DFT results

Ag2MgSiS4 (space group I-42m) by AMSET without the carriers' screening of phonons (r2SCAN's bands fitted to HSE06's, with spin-orbit coupling) -> n-type carrier mobility at 900 K computed with AMSET 35 cm²/Vs, maximum n-type power factor at 900 K (AMSET) 4.7 μW/(cm K²), Seebeck coefficient calculated with AMSET at 900 K and an electron concentration of 10¹⁹ cm⁻³ -268 μV K⁻¹, maximum figure of merit zT under electron doping at 900 K using an assumed lattice thermal conductivity 0.33, electron mobility μ_e at 900 K along the second-highest-mobility axis (AMSET) 35 cm²/Vs, intrinsic electron–polar-phonon scattering rate at 900 K 157.8 per ps
lithium zinc fluoride (LiZn2F5) (space group Cmcm) by AMSET without the carriers' screening of phonons (r2SCAN's bands fitted to HSE06's, with spin-orbit coupling) -> n-type carrier mobility at 900 K computed with AMSET 2 cm²/Vs, maximum n-type power factor at 900 K (AMSET) 1.4 μW/(cm K²), Seebeck coefficient calculated with AMSET at 900 K and an electron concentration of 10¹⁹ cm⁻³ -358 μV K⁻¹, maximum figure of merit zT under electron doping at 900 K using an assumed lattice thermal conductivity 0.11, electron mobility μ_e at 900 K along the second-highest-mobility axis (AMSET) 2 cm²/Vs, intrinsic electron–polar-phonon scattering rate at 900 K 1268.0 per ps